{"compound": "La2Ni4CuB4", "space_group": "#12", "method": "DFT-r2SCAN", "elastic constant (C46) [GPa]": -4.6}
{"compound": "Ca3AsBr3", "space_group": "#221", "method": "r2SCAN+rVV10", "elastic constant (C11) [GPa]": 95.6, "elastic constant (C12) [GPa]": 11.9, "elastic constant (C44) [GPa]": 19.4}
{"compound": "NiMnTe3", "space_group": "#148", "method": "DFT-r2SCAN", "elastic constant (C11) [GPa]": 91.0, "elastic constant (C12) [GPa]": 34.9, "elastic constant (C13) [GPa]": 40.9, "elastic constant (C33) [GPa]": 55.4, "elastic constant (C44) [GPa]": 20.2, "elastic constant (C14) [GPa]": -2.0}
{"compound": "Co2PtAl3", "space_group": "#123", "method": "DFT-r2SCAN", "elastic constant (C11) [GPa]": 271, "elastic constant (C12) [GPa]": 146, "elastic constant (C13) [GPa]": 140, "elastic constant (C33) [GPa]": 278, "elastic constant (C44) [GPa]": 128, "elastic constant (C66) [GPa]": 130}
{"compound": "Ta3W2Mo", "space_group": "P4/mmm", "method": "DFT-r2SCAN", "elastic constant (C11) [GPa]": 379, "elastic constant (C12) [GPa]": 187, "elastic constant (C13) [GPa]": 187, "elastic constant (C33) [GPa]": 379, "elastic constant (C44) [GPa]": 61.9, "elastic constant (C66) [GPa]": 63.5}
{"compound": "Ba2PtP2", "space_group": "#12", "method": "r2SCAN+rVV10", "elastic constant (C46) [GPa]": 2.2}
{"compound": "Ba2SrAl2P4", "space_group": "C2/m", "method": "r2SCAN+rVV10", "elastic constant (C44) [GPa]": 19.3, "elastic constant (C55) [GPa]": 22.3, "elastic constant (C66) [GPa]": 35.1, "elastic constant (C15) [GPa]": 5.5, "elastic constant (C25) [GPa]": 0.9, "elastic constant (C35) [GPa]": 11.8}
{"compound": "SrBi6O4(PO4)4", "space_group": "P-1", "method": "DFT-r2SCAN", "elastic constant (C45) [GPa]": 7.0, "elastic constant (C46) [GPa]": 3.7, "elastic constant (C56) [GPa]": 6.3}
{"compound": "BiScS2", "space_group": "#13", "method": "r2SCAN+rVV10", "elastic constant (C44) [GPa]": 28.6, "elastic constant (C55) [GPa]": 18.9, "elastic constant (C66) [GPa]": 5.3, "elastic constant (C15) [GPa]": 35.6, "elastic constant (C25) [GPa]": -1.6, "elastic constant (C35) [GPa]": -10.0}
{"compound": "MnGa2AlS6", "space_group": "#15", "method": "DFT-r2SCAN", "elastic constant (C46) [GPa]": 13.8}
{"compound": "Te3Se", "space_group": "#12", "method": "r2SCAN+rVV10", "elastic constant (C11) [GPa]": 49.7, "elastic constant (C12) [GPa]": 41.7, "elastic constant (C13) [GPa]": 39.7, "elastic constant (C22) [GPa]": 89.0, "elastic constant (C23) [GPa]": 71.8, "elastic constant (C33) [GPa]": 71.8}
{"compound": "FeCrO2F2", "space_group": "Pmm2", "method": "r2SCAN+U+rVV10", "elastic constant (C11) [GPa]": 296, "elastic constant (C12) [GPa]": 74.6, "elastic constant (C13) [GPa]": 36.5, "elastic constant (C22) [GPa]": 319, "elastic constant (C23) [GPa]": 18.7, "elastic constant (C33) [GPa]": 64.2}
{"compound": "Sr2Ca6Pd", "space_group": "#225", "method": "DFT-r2SCAN", "elastic constant (C11) [GPa]": 24.5, "elastic constant (C12) [GPa]": 14.3, "elastic constant (C44) [GPa]": 14.0}
{"compound": "K2BaS12O12", "space_group": "#13", "method": "DFT-r2SCAN", "elastic constant (C44) [GPa]": 4.0, "elastic constant (C55) [GPa]": 7.9, "elastic constant (C66) [GPa]": 6.1, "elastic constant (C15) [GPa]": 3.3, "elastic constant (C25) [GPa]": -0.4, "elastic constant (C35) [GPa]": 4.1}
{"compound": "Zr2Ge", "space_group": "#140", "method": "DFT-r2SCAN", "elastic constant (C11) [GPa]": 232, "elastic constant (C12) [GPa]": 68.9, "elastic constant (C13) [GPa]": 76.4, "elastic constant (C33) [GPa]": 233, "elastic constant (C44) [GPa]": 109, "elastic constant (C66) [GPa]": 76.7}
{"compound": "Sr2AgZn3", "space_group": "Cm", "method": "DFT-r2SCAN", "elastic constant (C46) [GPa]": 6.4}
{"compound": "C6H12N5NaO5", "space_group": "#2", "method": "r2SCAN+rVV10", "elastic constant (C44) [GPa]": 3.9, "elastic constant (C55) [GPa]": 19.4, "elastic constant (C66) [GPa]": 5.0, "elastic constant (C14) [GPa]": -7.1, "elastic constant (C15) [GPa]": -2.1, "elastic constant (C16) [GPa]": -0.3}
{"compound": "HfSnO4", "space_group": "#119", "method": "DFT-r2SCAN", "elastic constant (C11) [GPa]": 337, "elastic constant (C12) [GPa]": 98.5, "elastic constant (C13) [GPa]": 139, "elastic constant (C33) [GPa]": 235, "elastic constant (C44) [GPa]": 29.5, "elastic constant (C66) [GPa]": 40.0}
{"compound": "CaZnSi2O6", "space_group": "C2/c", "method": "DFT-r2SCAN", "elastic constant (C11) [GPa]": 109, "elastic constant (C12) [GPa]": 65.3, "elastic constant (C13) [GPa]": 46.4, "elastic constant (C22) [GPa]": 135, "elastic constant (C23) [GPa]": 79.8, "elastic constant (C33) [GPa]": 284}
{"compound": "TaTe2", "space_group": "#166", "method": "r2SCAN+rVV10", "elastic constant (C11) [GPa]": 100, "elastic constant (C12) [GPa]": 19.6, "elastic constant (C13) [GPa]": 11.4, "elastic constant (C33) [GPa]": 47.0, "elastic constant (C44) [GPa]": 11.0, "elastic constant (C14) [GPa]": 0.2}
{"compound": "Y2N", "space_group": "#166", "method": "r2SCAN+rVV10", "elastic constant (C11) [GPa]": 194, "elastic constant (C12) [GPa]": 47.8, "elastic constant (C13) [GPa]": 26.9, "elastic constant (C33) [GPa]": 154, "elastic constant (C44) [GPa]": 8.9, "elastic constant (C14) [GPa]": -11.4}
{"compound": "Nb2Ge", "space_group": "#140", "method": "DFT-r2SCAN", "elastic constant (C11) [GPa]": 300, "elastic constant (C12) [GPa]": 137, "elastic constant (C13) [GPa]": 139, "elastic constant (C33) [GPa]": 269, "elastic constant (C44) [GPa]": 109, "elastic constant (C66) [GPa]": 112}
{"compound": "Ru2IrO6", "space_group": "P321", "method": "DFT-r2SCAN", "elastic constant (C11) [GPa]": 378, "elastic constant (C12) [GPa]": 237, "elastic constant (C13) [GPa]": 212, "elastic constant (C33) [GPa]": 254, "elastic constant (C44) [GPa]": 155, "elastic constant (C14) [GPa]": 20.0}
{"compound": "CaLa3Pt8", "space_group": "#160", "method": "DFT-r2SCAN", "elastic constant (C11) [GPa]": 243, "elastic constant (C12) [GPa]": 113, "elastic constant (C13) [GPa]": 105, "elastic constant (C33) [GPa]": 250, "elastic constant (C44) [GPa]": 56.6, "elastic constant (C14) [GPa]": -11.7}
{"compound": "Cu2AuGa", "space_group": "Pmmn", "method": "DFT-r2SCAN", "elastic constant (C44) [GPa]": 35.3, "elastic constant (C55) [GPa]": 52.3, "elastic constant (C66) [GPa]": 36.5}
{"compound": "Y2NiIrB2N2", "space_group": "#115", "method": "DFT-r2SCAN", "elastic constant (C11) [GPa]": 310, "elastic constant (C12) [GPa]": 155, "elastic constant (C13) [GPa]": 139, "elastic constant (C33) [GPa]": 410, "elastic constant (C44) [GPa]": 112, "elastic constant (C66) [GPa]": 155}
{"compound": "Sc3Ni4Al2", "space_group": "C2/m", "method": "DFT-r2SCAN", "elastic constant (C11) [GPa]": 110, "elastic constant (C12) [GPa]": 83.9, "elastic constant (C13) [GPa]": 91.8, "elastic constant (C22) [GPa]": 189, "elastic constant (C23) [GPa]": 97.3, "elastic constant (C33) [GPa]": 179}
{"compound": "CaRh3SnSi", "space_group": "#187", "method": "DFT-r2SCAN", "elastic constant (C11) [GPa]": 188, "elastic constant (C12) [GPa]": 82.3, "elastic constant (C13) [GPa]": 118, "elastic constant (C33) [GPa]": 294, "elastic constant (C44) [GPa]": 73.2}
{"compound": "Sr2Ta2O7", "space_group": "#227", "method": "DFT-r2SCAN", "elastic constant (C11) [GPa]": 281, "elastic constant (C12) [GPa]": 111, "elastic constant (C44) [GPa]": 120}
{"compound": "Cs3Mo2O6F3", "space_group": "#194", "method": "DFT-r2SCAN", "elastic constant (C11) [GPa]": 42.8, "elastic constant (C12) [GPa]": 21.1, "elastic constant (C13) [GPa]": 13.3, "elastic constant (C33) [GPa]": 40.8, "elastic constant (C44) [GPa]": 12.0}
{"compound": "Y4Sb2TeSe", "space_group": "#10", "method": "r2SCAN+rVV10", "elastic constant (C44) [GPa]": 59.6, "elastic constant (C55) [GPa]": 60.0, "elastic constant (C66) [GPa]": 43.3, "elastic constant (C15) [GPa]": -24.5, "elastic constant (C25) [GPa]": 22.7, "elastic constant (C35) [GPa]": -0.1}
{"compound": "Pd3Cu2Au4", "space_group": "#12", "method": "DFT-r2SCAN", "elastic constant (C11) [GPa]": 204, "elastic constant (C12) [GPa]": 147, "elastic constant (C13) [GPa]": 147, "elastic constant (C22) [GPa]": 203, "elastic constant (C23) [GPa]": 151, "elastic constant (C33) [GPa]": 190}